H4PbNCl3 (space group R3), at 8 GPa by r²SCAN => volume 16.2 Å³ per atom